DFT results

InCr2Se4 (111) (No. 227), outermost layer half a layer of Cr, subsurface In | r2SCAN meta-GGA | workfunction: 4.3 eV
RbCuAu4 (201) (No. 65) | r2SCAN meta-GGA | workfunction: 3.7 eV
NdCoSi3 (101) (No. 107), outermost layer half a layer of Nd, subsurface Si | r2SCAN meta-GGA | workfunction: 3.0 eV
AgPSe (011) (No. 62) | r2SCAN meta-GGA | workfunction: 5.3 eV
Sc2Ni3Be (10-10) (No. 194), non-spin-polarized | r2SCAN meta-GGA | workfunction: 3.5 eV
MgInCr4Se8 (111) (No. 216), outermost layer Mg, subsurface 3 Se | r2SCAN meta-GGA | workfunction: 5.9 eV
Fe3Co2Ni3 (110) (No. 99), film thickness 5.2 Å | HSE06 hybrid DFT | workfunction: 4.3 eV
SrPtSbO6 (P312), (0001) surface, ending in half a plane of Sr over 3 O | r2SCAN meta-GGA | workfunction: 3.8 eV
Nb6AlSn (210) (No. 200) | r2SCAN meta-GGA | workfunction: 4.2 eV
CoNi7Si8 (01-1) (No. 2), outermost layer Si, subsurface Ni, Ni, Si, Ni, Si, Si and Co | r2SCAN meta-GGA | workfunction: 4.8 eV
AlV2O4 (001) (No. 141), outermost layer half a layer of V2O4, subsurface Al | r2SCAN meta-GGA | workfunction: 4.1 eV
La3TiBi5 (10-10) (No. 193), outermost layer La, subsurface Bi | r2SCAN+rVV10 | workfunction: 3.3 eV
Ta4CN (111) (No. 12) | r2SCAN meta-GGA | workfunction: 4.0 eV
Ba2RhO4 (101) (No. 139), outermost layer O, subsurface Ba | r2SCAN meta-GGA | workfunction: 3.7 eV
Zr5Al4 (P63/mcm), (10-11) surface, ending in Zr over Al | r2SCAN meta-GGA | workfunction: 3.7 eV
Sc3As2S (010) (No. 71), film thickness 5.3 Å | HSE03 (remark: doubtful) | workfunction: 3.4 eV
Ni2RhIr2 (Cmcm), (010) surface | r2SCAN meta-GGA | workfunction: 5.1 eV
DyAgPb (10-10) (No. 186), outermost layer AgPb, subsurface 2 Dy | r2SCAN meta-GGA | workfunction: 4.4 eV
Cu2GaAlTe4 (I-42m), (101) surface, ending in Te over Cu, Te and Al | r2SCAN+rVV10 | workfunction: 5.5 eV
Mg3Au2Zn (P-3m1), (10-13) surface | r2SCAN meta-GGA | workfunction: 4.0 eV
Hf2NiP (10-1) (No. 11), outermost layer 2 Hf, subsurface NiP | r2SCAN meta-GGA | workfunction: 3.1 eV
Y5In3 (10-10) (No. 193), outermost layer Y, subsurface Y and In | r2SCAN meta-GGA | workfunction: 3.1 eV
Hf3Si (101) (No. 139), outermost layer Hf, subsurface Hf and Hf | r2SCAN meta-GGA | workfunction: 3.4 eV
MnIrSi (Pnma), (101) surface, ending in MnSi over Mn | r2SCAN meta-GGA | workfunction: 4.3 eV
MgScPd4Sn2 (11-20) (No. 166), film thickness 9.1 Å | GGA-PBEsol | workfunction: 4.1 eV
Sc3Zn3O (111) (No. 227), outermost layer 3 Zn, subsurface 3 Sc | r2SCAN meta-GGA | workfunction: 3.8 eV
cubic Laves phase LaPt2 (110), outermost layer half a layer of LaPt, subsurface Pt | r2SCAN meta-GGA | workfunction: 2.9 eV
MgSi23 (Pm-3n), (110) surface, ending in Si over Si and 2 Si | r2SCAN meta-GGA | workfunction: 4.2 eV
Mg2Au (11-21) (No. 180) | r2SCAN meta-GGA | workfunction: 3.9 eV
C15b ZrCu5 (100), outermost layer 2 Cu, subsurface Zr | r2SCAN meta-GGA | workfunction: 4.5 eV
Ti4P3 (100) (No. 220), outermost layer 2 Ti, subsurface 2 P | r2SCAN meta-GGA | workfunction: 3.6 eV
ScHf2N3 (001) (No. 71) | GGA-PBEsol | workfunction: 2.1 eV